Calculated properties

- PrFe2Si2 [I4/mmm]: PBEsol+DMFT Sommerfeld constant 10.315 mJ/(mol K²)
- rhombohedral Na3Mg6ScP6O24 [R-3c], element: Mg: a learned potential, harmonic, at constant volume, on a structure that the potential relaxed and DFT didn't harmonic heat capacity at 298 K by a learned potential 656 J/(mol K)
- TaCu4Au5 [P4/mmm]: r2SCAN energy above the convex hull 22 meV atom⁻¹, cohesive energy of the solid 4.12 eV atom⁻¹, electronic density of states at the Fermi level N(E_F) 0.36 per eV per atom, bare Sommerfeld coefficient 8.5 mJ/(mol K²), ρ 15.63 g/cm3, heat of formation with spin-orbit effects included -0.068 eV atom⁻¹
- tetragonal Sr2HfNiO6 [P4/mmm], ordering with P4/mmm symmetry, 33% of pairs unlike: PBEsol+DMFT Sommerfeld constant 4.02 mJ/(mol K²)